First-principles data

Task: estimate the r2SCAN meta-GGA result for Ga2Ru2La2C (space group C2/m).
Answer: real permittivity ε′ at 633 nm 6.0 and imaginary relative permittivity (2nk) at 633 nm 18

Q: What does r2SCAN meta-GGA give for Ni2Mn3Y (space group Cmmm)?
A: The real permittivity ε′ at 633 nm is -2.3 and the imaginary relative permittivity (2nk) at 633 nm is 21.

Task: estimate the r2SCAN meta-GGA result for Co2MnMo (space group Fm-3m).
Answer: real permittivity ε′ at 633 nm 18 and imaginary relative permittivity (2nk) at 633 nm 45

Q: What does r2SCAN meta-GGA give for GaCuPdMg3Y3 (space group P-6)?
A: The real permittivity ε′ at 633 nm is -3.3 and the imaginary relative permittivity (2nk) at 633 nm is 20.

Task: estimate the r2SCAN meta-GGA result for Mg3Ag4Al (space group I4/mmm).
Answer: real permittivity ε′ at 633 nm -1.9 and imaginary relative permittivity (2nk) at 633 nm 24

Task: estimate the r2SCAN meta-GGA result for Sn2AlGaCa3 (space group Imm2).
Answer: real permittivity ε′ at 633 nm 14 and imaginary relative permittivity (2nk) at 633 nm 18

Q: What does r2SCAN meta-GGA give for La10Ge4N3 (space group I4/mmm)?
A: The real permittivity ε′ at 633 nm is 5.3 and the imaginary relative permittivity (2nk) at 633 nm is 15.

Q: What does r2SCAN meta-GGA give for Y3RhIr2Zn2In (space group Amm2)?
A: The real permittivity ε′ at 633 nm is -3.2 and the imaginary relative permittivity (2nk) at 633 nm is 19.